First-principles data

We ran r²SCAN on BiLuO$_8$V$_2$ (I$\bar{4}$m2) and found that its average linear CTE at 300 K is 4.963 ppm/K, its CTE perpendicular to c at 300 K is 2.793 ppm/K, its c-axis coefficient of thermal expansion (CTE) at 300 K is 9.304 ppm/K, its average Grüneisen parameter at 300 K is 0.868, its isobaric heat capacity C$_p$ at T = 300 K is 227.4 J/(mol K) and its S_298.15 is 259.7 J/(mol K).

We ran r2SCAN+rVV10 on Se$_4$VY (P$\bar{1}$) and found that its S$_{vib}$ at 50 K is 36.6 J/(mol K), its S$_{vib}$ at 100 K is 91.8 J/(mol K), its S$_{vib}$ at 200 K is 172.2 J/(mol K), its S$_{vib}$ at 298 K is 225.6 J/(mol K), its S$_{vib}$ at 600 K is 326.4 J/(mol K) and its S$_{vib}$ at 1000 K is 402.0 J/(mol K).

We ran r²SCAN on NiAl with Ag on 4 of 10 Ni sites (remark: it fails the test of stability) and found that its volume change vs. the unreacted elements is -7.81 %, its heat of formation (ΔH$_{form}$) is -0.389 eV/atom and its signed distance to the convex hull of competing phases (negative if stable) is 0.094 eV/atom.

We ran r²SCAN on AuMgRh (Cm) and found that its energy above the convex hull is 76 meV atom⁻¹, its E$_{coh}$ is 3.88 eV/atom, its D(E$_F$) is 0.54 per eV per atom, its Sommerfeld parameter γ from the bare DOS at E$_F$ is 3.81 mJ/(mol K²), its D$_{calc}$ is 11.38 g cm⁻³ and its spin-orbit-corrected formation energy per atom is -0.372 eV/atom.

When calcite LuBO3 (R-3c) is calculated with r²SCAN, the average linear CTE at 300 K is 2.452 ppm/K, the average Grüneisen parameter at 300 K is 0.475, the isobaric heat capacity C$_p$ at T = 300 K is 81.35 J/(mol K) and the S_298.15 is 87.25 J/(mol K). Experiment gives LuBO3 (R-3c) a linear thermal expansion coefficient of 13 10⁻⁶/K (calcite, along c).

We ran r2SCAN, quasi-harmonic to first order, at constant pressure, with the electrons' part, if any on Ge$_{11}$Ni$_{18}$Sc$_6$ (Immm) and found that its C$_P$ (r²SCAN, T = 300 K) is 844 J/(mol K).

We ran r²SCAN on LaMnGa3 (I-4m2) and found that its energy above the convex hull is 7 meV atom⁻¹, its E$_{coh}$ is 3.71 eV/atom, its D(E$_F$) is 0.36 per eV per atom, its Sommerfeld parameter γ from the bare DOS at E$_F$ is 4.30 mJ/(mol K²) and its D$_{calc}$ is 6.69 g cm⁻³.

We ran r2SCAN, harmonic, at constant volume on Hf$_7$Os$_8$Sc (Pm$\bar{3}$m) and found that its harmonic heat capacity at 298 K by r2SCAN is 381 J/(mol K).